First-principles data

formula	symmetry	theory	result
NiCoFe$_{2}$	#123	EAM (force field)	volume of the conventional unit cell 45.81 Å³; number of atoms in the cell 4
LiNaO	#62	PBE	volume of the conventional unit cell 125.9 Å³; number of formula units Z 4